Calculated properties

PET-MAD-S 1.6+D3(BJ) (machine-learned potential) gives SnO (Pmn21) a cell volume V of 77.19 Å³ and a number of atoms in the cell of 4.
PET-OMat-S+D3(BJ) (machine-learned potential) gives monoclinic Ti5Pt3Ni2Ge5 (C2, No. 5) a cell volume V of 488.5 Å³ and a number of formula units Z of 2.
r²SCAN gives rhombohedral Li3BO (R-3m, No. 166) a cell volume V (hexagonal axes) of 244.5 Å³ and a number of formula units Z of 6.
r²SCAN predicts that triclinic K2Ca4USi4O16 (P-1, No. 2) has a cell volume V (27 atoms) of 391.2 Å³ and a volume per atom of 14.49 Å³.
r2SCAN+rVV10 predicts that cubic PbUF6 (Fm-3m, No. 225) has a cell volume V of 791.7 Å³ and a number of atoms in the cell of 32.
SOGGA predicts that L10 PtPd (P4/mmm, No. 123) has a cell volume V of 29.09 Å³ and a number of atoms in the cell of 2.
PET-OMAD-S (machine-learned potential) gives NiTi austenite a cell volume V (2 atoms) of 26.20 Å³.
SevenNet-l3i5 (machine-learned potential) gives La2RuTiO6 (Fm-3m) a cell volume V of 500.9 Å³ and a number of formula units Z of 4.
PBE predicts that cubic AuTl3 (Pm-3n, No. 223) has a cell volume V of 224.6 Å³ and a number of atoms in the cell of 8.
MACE-MPA-0 (machine-learned potential) predicts that Cu7GaSi2 (I4/mmm) has a cell volume V of 272.2 Å³, a number of atoms in the cell of 20 and a volume per atom of 13.61 Å³.
PBEsol gives triclinic Ti2Nb4Ni9 (P-1, No. 2) a cell volume V of 193.7 Å³ and a number of formula units Z of 1.
PBEsol gives wurtzite HgSe a cell volume V (4 atoms) of 115.5 Å³.
PBEsol predicts that tetragonal Ba2Cu2MnO2Se2 (I4/mmm, No. 139) has a cell volume V of 321.9 Å³ and a number of atoms in the cell of 18.
r²SCAN gives orthorhombic Y3Sn2Si (Cmcm, No. 63) a cell volume V of 613.7 Å³ and a number of atoms in the cell of 24.
r²SCAN predicts that LiAgSO4 (I-4) has a cell volume V of 193.4 Å³ and a number of formula units Z of 2.
r²SCAN predicts that monoclinic Cu2MoO5 (C2/m, No. 12) has a cell volume V (32 atoms) of 426.2 Å³.